Simulation summary

Crystal	Space group	System	Theory	Remark	Maximum phonon energy [meV]
SnPdTm	P-62m, #189	-	r2SCAN	-	25
GaCuPt<sub>6</sub>	Fm-3m, #225	-	r2SCAN	-	27
NiAs-type PtSb	-	-	PBEsol + spin-orbit coupling	-	25
AuCu3-type Pd<sub>3</sub>Y	-	-	r2SCAN	-	24
AgPtPd<sub>2</sub>	Cmmm, #65	-	r2SCAN	-	28
Nb2Ni	I4/mcm	-	r2SCAN	-	40
Ga<sub>6</sub>Er	P4/nbm, #125	-	r2SCAN	-	33
ilmenite-type SnCaO<sub>3</sub>	-	holes in the valence band	PBEsol on HSE06 bands	The power factor isn't converged with the carriers' mesh of wavevectors; At their thermal speed the carriers would travel less than 0.5 nm between collisions, so transport in bands, which the calculation assumes, doesn't hold	81
AlGa<sub>3</sub>Pd<sub>4</sub>Sr<sub>2</sub>	P-4m2, #115	-	r2SCAN	-	31
Sn<sub>2</sub>Cu<sub>2</sub>Sr	C2/m, #12	-	PBEsol + spin-orbit coupling	-	27
AlTiNi<sub>2</sub>	Fm-3m, #225	-	r2SCAN	-	44